GGA-PBE run on Al5Sb4Bi in I-4m2 finished: conventional cell volume (20 atoms) = 614.8 Å³